formula & symmetry & functional & result \\
\hline
ordered Mg$_{0.25}$Cd$_{0.25}$Zn$_{0.5}$Te$_{0.25}$S$_{0.75}$ & No. 8 & r²SCAN & unit cell volume (16 atoms) 382.4 Å³ \\
Au$_{5}$Pt & No. 189 & HSE12s & unit cell volume 103.0 Å³; number of atoms in the cell 6 \\